cubic Ir6Hf2B (No. 225); DFT (r2SCAN); unit-cell volume (36 atoms) 520.9 Å³
tetragonal Tl2SeF (No. 129); r2SCAN+rVV10; conventional cell volume (Z = 2) 209.8 Å³
Mg5ZnS2Se3Te (Pm); DFT (r2SCAN); conventional cell volume (Z = 1) 305.3 Å³
orthorhombic Ga2Be3Nb3 (No. 63); DFT (r2SCAN); volume of the unit cell (Z = 4) 428.8 Å³
tetragonal Sn2LaSb (No. 123); r2SCAN+SOC; unit cell volume 112.1 Å³; number of formula units Z 1; volume per atom 28.03 Å³
orthorhombic TiSi (titanium monosilicide) (No. 65); PET-OMAD-S (machine-learned potential); volume of the conventional unit cell (Z = 2) 56.35 Å³
Cr2As (P4/nmm); DFT-PBE; unit-cell volume 80.58 Å³; number of atoms in the cell 6; volume per atom 13.43 Å³
cubic WMg3O6 (No. 206); DFT (r2SCAN); unit-cell volume (Z = 8) 860.0 Å³
MnSn2 (P4/mmm); DFT (r2SCAN) (remark: not the ground state); unit cell volume 71.93 Å³; number of formula units Z 1
elpasolite AlNaRb2F6; DFT (r2SCAN); conventional cell volume 563.5 Å³; number of formula units Z 4
antiferroelectric orthorhombic sodium niobate (No. 57); rev-vdW-DF2; unit cell volume (Z = 8) 478.8 Å³
tetragonal ZnPdNiTi (No. 119); DFT (r2SCAN); unit cell volume (8 atoms) 107.4 Å³
cubic SnCo4Hf (No. 216); DFT (r2SCAN); unit cell volume 329.8 Å³; number of atoms in the cell 24; volume per atom 13.74 Å³
orthorhombic Tc2TiSi6 (No. 69); DFT (r2SCAN); volume of the conventional unit cell 470.9 Å³; number of formula units Z 4; volume per atom 13.08 Å³
low-pressure magnesium boron nitride; hybrid DFT (HSE06); unit cell volume (14 atoms) 173.2 Å³; volume per atom 12.37 Å³
RbAgIrF6 (C2); DFT (r2SCAN); cell volume V 347.0 Å³; number of atoms in the cell 18
monoclinic Zr2InN3 (No. 12); PET-OMat-S (machine-learned potential); unit cell volume 149.6 Å³; number of atoms in the cell 12
La6BiSbSe6 (Cm); MACE-MPA-0 (machine-learned potential); volume of the unit cell (Z = 2) 1025 Å³; volume per atom 36.60 Å³
CaMgAgAuZn (C2221); r2SCAN+D3(BJ)-ATM+SOC; volume of the unit cell 414.2 Å³; number of formula units Z 4
cubic RhCaLiH6 (No. 216); DFT (r2SCAN); cell volume 340.2 Å³; number of formula units Z 4; volume per atom 9.450 Å³
orthorhombic Ru2MoZr3Si3 (No. 38); r2SCAN+D3(BJ); conventional cell volume 285.5 Å³; number of formula units Z 2; volume per atom 15.86 Å³
Pb6Se3TeS2 (C2/m); PET-OMAD-S (machine-learned potential); unit cell volume 681.3 Å³; number of atoms in the cell 24
hexagonal Au3Nb4 (No. 191); r2SCAN+D3(BJ)-ATM; unit cell volume (7 atoms) 123.8 Å³
monoclinic Zn2HgCdS4 (No. 8); PET-OMAD-S (machine-learned potential); unit cell volume 351.9 Å³; number of formula units Z 2